Computed values

formula & symmetry & case & theory & remark & result \\
\hline
PrHo3S6 & #11 & Mg dopant on a Pr site (MgPr) & DD-RSH-CAM & 4f levels left out & transition level ε(-/+) measured from the VBM 0.80 eV; transition level ε(-/+) measured down from the CBM 1.29 eV \\
InGa2Al3As4Sb2 & Cm & - & PET-OMAD-S (machine-learned potential) & without LO-TO splitting & highest optical phonon frequency at Γ 345 cm⁻¹ \\
MgHg2Te3 & Cc & - & Boltzmann equation in r2SCAN+rVV10 & - & κL,max/κL,min at 300 K (r2SCAN, BTE) 1.24; worst-direction phonon thermal conductivity kph at 300 K (Boltzmann transport, r2SCAN) 0.37 W m⁻¹ K⁻¹; mean relative phonon linewidth at 300 K (BTE, r2SCAN) 7.73 %; lattice thermal conductivity (κxx + κyy + κzz)/3 at 300 K (r2SCAN, BTE) 0.41 W m⁻¹ K⁻¹ \\
Al2Si2P3Br3 & P31m & sheet, 4 layers & rev-vdW-DF2 & - & cleaving energy 0.28 J/m² \\
(C2H6OS)(CHBr3) & #9 & - & r2SCAN+rVV10 & - & size of the S NMR quadrupolar coupling CQ 33.1 MHz; max. NQR freq. (S) 16.8 MHz \\
CsNaCuP & #11 & - & WC & - & harmonic mean of the directional hole effective masses 1.006 m_e \\
Ca3ZnAl6O13 & R3m & - & r²SCAN & - & ρ 2.84 g/cm3; decomposition energy (negative if stable) 73 meV per atom; energy of cohesion 5.99 eV per atom \\
CsTiTe2 & #166 & - & r²SCAN & - & average volume per atom 34.3 Å³/atom \\
glassy Al2O3-SrO (39.9 mol% Al2O3, balance SrO) & - & - & r2SCAN+rVV10 & a learned potential made the glass & average Z*(Al) 2.48 e; average Z*(O) -1.90 e; average Z*(Sr) 2.39 e \\
Cs2LiVO4 & #36 & - & r²SCAN & - & energy above the convex hull 0.0 meV per atom; energy of cohesion 4.82 eV per atom; ρ 4.25 g/cm3 \\
calcium selenogallate & #97 & La dopant on a Ca site (LaCa), in the growth that favours it most & r2SCAN+rVV10 with HSE06 band edges & further charges may be stable & defect formation energy at the valence band maximum (q = +1) -1.34 eV; defect formation energy at the valence band maximum (q = -1) 3.60 eV; defect formation energy at the valence band maximum (q = -2) 6.89 eV \\
TiV3 & Fm-3m & - & r²SCAN & - & enthalpy of formation 0.01 eV per atom \\